DFT results

We ran r2SCAN meta-GGA on CrTi2SiC4 in P3m1, trigonal (at the lattice parameters of WTi2SiC4) and found that its net magnetization is 0.25 μ_B/atom. When Sr2PdPtIn4 in Amm2, orthorhombic is calculated with r2SCAN meta-GGA, the In 5p electron count per atom (filled states) is 2.3 and the indium 5p band centre (filled states only, Fermi level at zero) is -2.62 eV. We ran r2SCAN meta-GGA on the (100) surface of Gd3Zn11 in Immm (ending in Gd3Zn11 over Gd3Zn11) and found that its surface formation energy is 1.24 J m⁻². When Na2Al2TeS3 in C2 is calculated with r2SCAN+rVV10, the hole mass parallel to the c-axis is 1.5 m0, the hole effective mass along a* is 2.5 m0 and the b-axis hole mass mh,b is 3.2 m0. We ran r2SCAN meta-GGA on LaScNi2Si4 in Amm2, orthorhombic and found that its La-5d N(EF) per eV per La atom is 0.45, its La-4f N(EF) per eV per La atom is 0.080, its Sc-3d N(EF) per eV per Sc atom is 0.58, its Ni-3d N(EF) per eV per Ni atom is 0.33 and its Si-3p N(EF) per eV per Si atom is 0.20. Experimentally, Na2ZrCl6 (P-3m1) has a density of 2.34 g/cm³. We ran r2SCAN+rVV10 on Na2ZrCl6 in R-3, rhombohedral and found that its E above hull is 0.0 meV/atom, its cohesive energy is 3.97 eV/atom and its mass per unit volume is 2.53 g/cc. We ran r2SCAN+rVV10 on SrIn2As2 in P63/mmc, hexagonal and found that its Sr root mean square displacement (1D RMSD) at 0 K is 0.044 angstrom, its In root mean square displacement (1D RMSD) at 0 K is 0.041 angstrom and its As root mean square displacement (1D RMSD) at 0 K is 0.043 angstrom. We ran r2SCAN meta-GGA on Rb3Cd2SnF9 in P-3m1, trigonal and found that its E above hull is 55 meV/atom, its cohesive energy is 3.69 eV/atom, its mass per unit volume is 4.67 g/cc and its formation energy with SOC is -2.649 eV/atom. We ran MACE-MPA-0 (machine-learned potential) on MoVRuC in P-3m1, trigonal and found that its G_Hill is 74.11 GPa, its E_Hill is 197.8 GPa, its second-order elastic constant C11 is 318.9 GPa, its second-order elastic constant C12 is 140.9 GPa, its second-order elastic constant C13 is 143.0 GPa and its second-order elastic constant C33 is 302.9 GPa. We ran r2SCAN+rVV10 on the Ta(110)–NaCl(001) (rock salt structure) interface and found that its interfacial distance is 2.96 angstrom. We ran r2SCAN+U on Zn2NiWO6 in P21/c, monoclinic and found that its E above hull is 87 meV/atom and its mass per unit volume is 7.62 g/cc. We ran HISS+SOC on VWB4 in Pmmm, orthorhombic (uniaxially strained by -1% along [100]) and found that its calculated band-gap energy is 0.00 eV. When Cd2P6O17 in P21/c is calculated with r2SCAN meta-GGA, the E_form is -2.16 eV/atom. We ran r2SCAN meta-GGA on Hf3C2N in P-3m1 (+1.8% shear strain between [0001] and [1-100]) and found that its wavenumber of the lowest-lying optical phonon at the Brillouin zone centre (negative if imaginary) is 99.58 1/cm. We ran r2SCAN meta-GGA on Y4GaSeS2 in P2/m, monoclinic and found that its density of states at the Fermi level is 0.38 per eV per atom. When La4CuN in Pmmn, orthorhombic is calculated with r2SCAN meta-GGA, the unscreened intraband plasma energy is 2.58 eV, the unscreened plasma energy (minimum over polarisation directions) is 2.25 eV, the lowest plasmon energy ħω_pl is 10.47 eV, the plasmonic quality factor −ε1/ε2 at 633 nm is 0.24, the percentage of solar radiation absorbed by an opaque slab is 43 % and the visible light transmission (VLT) through a 10 nm film is 35 %.